With r2SCAN+U+rVV10, we obtain for K₃Na₃MnBr₈ in R-3m a net spin moment of 0.00 Bohr magnetons per atom.